First-principles data

crystal, symmetry, system, theory, result
Na2LiN3H6, "P4_2/m, tetragonal", "hydrogen vacancy (VH), Wyck. 8k, x/a = 0.24, y/b = 0.31, z/c = 0.43", r2SCAN with HSE06 band edges, 300 K emission peak width (FWHM) for capture of a VBM hole by the -1 charge state 0.71 eV
Nb15HfNi8O48, "P1, triclinic", -, r2SCAN+U, formation energy per atom -2.65 eV/atom